First-principles data

TiAsTe (C2/m, monoclinic)
functional: BEEF-vdW
unit-cell volume: 249.4 Å³
number of atoms in the cell: 12
volume per atom: 20.79 Å³

Mg3Zr4Al (P4/mmm, tetragonal)
functional: optB86b-vdW
unit cell volume (Z = 1): 166.7 Å³
volume per atom: 20.84 Å³

RhPt2Sn2 (P-3m1)
functional: HSE06
volume of the unit cell: 94.90 Å³
number of formula units Z: 1

TaPd2Cu (P4/mmm, tetragonal)
functional: mBEEF
unit-cell volume (Z = 1): 57.63 Å³
volume per atom: 14.41 Å³

Zn2CoWO6 (R3)
functional: r²SCAN+U
volume of the conventional unit cell (hexagonal axes, 30 atoms): 322.2 Å³

GaAlBN3 (P3m1, trigonal)
functional: PBE
unit cell volume: 56.86 Å³
number of formula units Z: 1
volume per atom: 9.477 Å³

ScInO3 (R32, rhombohedral)
functional: LDA
cell volume V (hexagonal axes): 358.2 Å³
number of formula units Z: 6

PdAu2Sn4 (R-3m)
functional: BEEF-vdW
unit cell volume (hexagonal axes, Z = 3): 519.4 Å³